ScInGaN3 (space group Cm)
functional: SevenNet-l3i5 (machine-learned potential)
volume of the unit cell (24 atoms): 337.8 Å³

Pd-Tl compound Pd$_{5}$Tl (space group Cmmm)
functional: HISS
volume of the unit cell: 191.1 Å³
number of atoms in the cell: 12